## Ga₂Se₂S [Cc, no. 9]
r²SCAN+rVV10 results
cell volume V: 473.4 Å³
number of atoms in the cell: 20

## Ga2O3 [P21/m]
r²SCAN+U results
cell volume V (20 atoms): 221.8 Å³

## Sr₄O₃(O₂) [P4/mmm, no. 123]
DFT (r2SCAN) results
cell volume V: 147.9 Å³
number of atoms in the cell: 9
volume per atom: 16.43 Å³

## Ca3ZnO4 [Pm-3m]
DFT (r2SCAN) results
cell volume V (Z = 1): 103.5 Å³

## Ta₄ZrNbC₂N₄ [Cm, no. 8]
HISS results
cell volume V (24 atoms): 282.3 Å³

## CrSn₄ [Im-3m, no. 229]
hybrid DFT (HSE06) results
cell volume V (Z = 2): 259.5 Å³

## Co9Ni [R-3m]
DFT (r2SCAN) results
cell volume V (hexagonal axes, Z = 3): 323.4 Å³

## TiV₂SiC₄ [Pmm2, no. 25]
hybrid DFT (HSE06) results
cell volume V (8 atoms): 90.69 Å³
volume per atom: 11.34 Å³

## ordered SrS₀.₅Se₀.₅ [R3m, no. 160]
WC results
cell volume V (hexagonal axes): 343.4 Å³
number of atoms in the cell: 12
volume per atom: 28.62 Å³

## HfZrNi₂ [Pmc2₁, no. 26]
DFT (r2SCAN) results
cell volume V: 130.3 Å³
number of formula units Z: 2

## SrGaP2O8 [C2/m]
DFT (r2SCAN) results
cell volume V: 304.0 Å³
number of formula units Z: 2

## Na3P [Fm-3m]
LAK results
cell volume V (16 atoms): 321.0 Å³